First-principles data

Formula; Symmetry; Case; Theory; Remark; Result; experiment
Sr2Au4GaGe3; P-4m2; -; r²SCAN; -; "field gradient Vzz (Sr) 1.56 ×10²¹ V/m²; field gradient's asymmetry (Sr) 0.60; quadrupole coupling size (Sr) 11.5 MHz; highest NQR line (Sr) 1.86 MHz; field gradient Vzz (Ga) -4.58 ×10²¹ V/m²; field gradient's asymmetry (Ga) 0.00"; -
Ba3Zn2Sn7; Cmmm; -; r²SCAN; -; "wavelength (dip in reflectance) 440 nm; reflectance (dip in reflectance) 53 %"; -
r-BN; -; H interstitial; r²SCAN+rVV10, against HSE06's band edges; -; "defect's donor level, below the conduction-band bottom 2.43 eV; defect's acceptor level, above the valence-band top 2.97 eV; defect's deepest level, from the nearer band edge 2.43 eV; formation energy of interstitial H⁺ at the valence-band top -0.19 eV"; -
LiSiB6; Cmce; -; r²SCAN; -; "electron Frohlich coupling 0.514; electron polaron binding 19 meV; electron polaron mass 0.61 m_e; hole Frohlich coupling 0.814; hole polaron binding 31 meV; hole polaron mass 1.6 m_e"; -
LuCuO3; Pnma; 300 K; r²SCAN; -; "median speed (heat carriers along the best direction) 2.3 km/s; median lifetime (heat carriers along the best direction) 9.7 ps"; -
TaP; I41md; -; OFR2; -; volume 15.6 Å³ per atom; -
TlNO2; P3121; -1.2% biaxial strain in the (0001) plane; GLLB-SC; -; calculated smallest direct gap 3.364 eV; -
Cs3Sc2Cl9; R-3c; -; r²SCAN+rVV10; -; "field gradient Vzz (Cs) 1.41 ×10²¹ V/m²; field gradient's asymmetry (Cs) 0.37; quadrupole coupling size (Cs) 0.117 MHz; highest NQR line (Cs) 0.025 MHz; field gradient Vzz (Sc) 1.06 ×10²¹ V/m²; field gradient's asymmetry (Sc) 0.00"; -
KSr2MnBr8; P2/m; -; HSE; -; sizes of the largest moments within atomic spheres (Mn) 3.99 μB; -
Ni2CoSi; P4/mmm; -; r²SCAN; -; formation energy -0.33 eV per atom; -
Mg4Rh3Pt; I4/mmm; -; r²SCAN; -; "elastic constant (C11) 230 GPa; elastic constant (C12) 65.7 GPa; elastic constant (C13) 98.1 GPa; elastic constant (C33) 197 GPa; elastic constant (C44) 82.9 GPa; elastic constant (C66) 49.6 GPa"; -
Al4NP2As; Amm2; -; r²SCAN; -; lowest optical phonon at the zone centre (negative if imaginary) 85.44 cm⁻¹; -
PuBr3F; P1; -; r²SCAN+rVV10; -; formation energy -2.06 eV per atom; -
SrAg2SiS4; I222; -; r²SCAN shifted to the HSE06 gap; -; "refractive index at 589 nm (along a) 2.58; refractive index at 589 nm (along b) 2.54; refractive index at 589 nm (along c) 2.40"; -
UZr3Tc4 (010) surface; Pmmm; -; r²SCAN; -; surface energy 1.98 J/m²; -
Hf2Pd9Ag; P4/mmm; -; r²SCAN; -; "field gradient Vzz (Hf) -0.62 ×10²¹ V/m²; field gradient's asymmetry (Hf) 0.00; quadrupole coupling size (Hf) 50.2 MHz; highest NQR line (Hf) 10.7 MHz; field gradient Vzz (Ag) 1.92 ×10²¹ V/m²; field gradient's asymmetry (Ag) 0.00"; -
Pb4FeSb6S14; P21/c; -; r²SCAN; -; "energy above hull 14 meV/atom; cohesive energy 3.34 eV/atom; density 5.48 g/cm³; formation energy with spin-orbit coupling -0.394 eV/atom"; density = 5.63 g/cm³ (jamesonite, directly measured)
Li2PbCeCl8; P-1; -; r²SCAN+rVV10; -; "field gradient Vzz (Li) 0.086 ×10²¹ V/m²; field gradient's asymmetry (Li) 0.42; quadrupole coupling size (Li) 0.083 MHz; highest NQR line (Li) 0.043 MHz; field gradient Vzz (Pb) -19.6 ×10²¹ V/m²; field gradient's asymmetry (Pb) 0.82"; -
CaMg5Se6; C2/m; +1% biaxial strain in the (100) plane; r²SCAN+rVV10; -; "energy relative to the unstrained cell 1.779 meV/atom; mean in-plane stress, positive in tension 1.323 GPa"; -
Hf2ON2; P1; -; r²SCAN shifted to the HSE06 gap; -; "refractive index at long wavelengths 2.48; electronic permittivity 6.14; refractive index at 589 nm 2.57; birefringence at long wavelengths 0.016; birefringence at 589 nm 0.016; Abbe number 20"; -
C3IN; P21/m; -; rVV10; -; volume 20.7 Å³ per atom; -
Ti2Pt3Ga; P2/m; -; r²SCAN; -; "states at the Fermi level per eV per atom of its element (Ti 3d) 0.50; states at the Fermi level per eV per atom of its element (Pt 5d) 0.14; states at the Fermi level per eV per atom of its element (Ga 4s) 0.024; states at the Fermi level per eV per atom of its element (Ga 4p) 0.12"; -
MgF2; I41/amd; 300 K; r²SCAN; -; "lattice thermal conductivity 16 W/(m K); isotopically pure lattice thermal conductivity 16 W/(m K); lattice thermal conductivity in 100 nm grains 12 W/(m K); lattice thermal diffusivity 5.6 mm²/s; isochoric heat capacity 2.79 MJ/(m³ K); heat capacity weighted anharmonic linewidth percent of frequency 1.6"; MgF2 (P42/mnm): thermal conductivity = 14.7 W/(m K) (polycrystal, hot-pressed)
CdSiN2; Pna21; -; r²SCAN; -; "vibrational free energy (50 K) 86 meV/atom; vibrational free energy (100 K) 85 meV/atom; vibrational free energy (200 K) 77 meV/atom; vibrational free energy (298 K) 63 meV/atom; vibrational free energy (600 K) -12 meV/atom; vibrational free energy (1000 K) -163 meV/atom"; -
Tl3PO4; P63; Pb atom occupying a Tl lattice site, with 5.56% lead; HSE; -; "calculated widest gap near the Fermi level 3.429 eV; calculated gap between filled and empty levels 0.000 eV"; -
MgAl2Si6O16; P1; -; HSE; -; "calculated least direct gap 6.67 eV; calculated band gap with spin-orbit coupling 6.67 eV"; -
film of hexagonal rhenium(0001) on orthorhombic antiperovskite Sr3SiO(100); -; -; r²SCAN+rVV10; this method failed a lab check: work of separation; work of separation 1.69 J/m²; -
cubic silicon(110)/cubic germanium(110) interface, fit 3; -; -; r²SCAN+rVV10 with dielectric-dependent hybrid r²SCAN band edges; this method missed its lab check; conduction offset (film less substrate) -0.38 eV; the interface of Si with Ge: conduction band offset = 0.24 eV (in size, 298 K, n-Ge on p-Si heterojunction, capacitance-voltage)
Hf4MnCo3; Pmmm; -; r²SCAN; -; formation energy -0.31 eV per atom; -
BSiSbN4; R3; -; LDA; -; volume 14.7 Å³ per atom; -
Nb4InSiC2; P-6m2; -; r²SCAN; -; "plasma frequency 3.50 eV; rms Fermi velocity 4.30 ×10⁵ m/s; resistivity times mean free path 19.6 ×10⁻¹⁶ Ω m²; lowest plasma frequency 2.24 eV; highest plasma frequency 3.98 eV; resistivity times mean free path along best axis 15.4 ×10⁻¹⁶ Ω m²"; -
Na2CoHfF8; Cmmm; -; r²SCAN+U; -; "distance to the next valence band of its spin 0.67 eV; distance to the valence top of the other spin 0.68 eV"; -